Simulation summary

compound, symmetry, case, measured, functional, absolute entropy at 298.15 K [J/(mol K)]
theta-tantalum mononitride (TaN), "P-6m2, #187", -, TaN (phase not stated): standard entropy = 42.677 J/(mol K) (298 K), DFT-PBEsol, 33.72
In2PSb, "P3m1, #156", -, -, DFT-PBEsol, 155.32
TaAl2, "P6/mmm, #191", -, -, DFT-PBEsol, 87.36
KZnP, "P63/mmc, #194", -, -, DFT-PBEsol, 103.50
β-tin (Sn), "I41/amd, #141", at 4.5 GPa, "Sn (white, I41/amd) at ambient pressure: standard entropy = 51.5 J/(mol K) (298 K, third-law calorimetry)", DFT-PBEsol, 47.58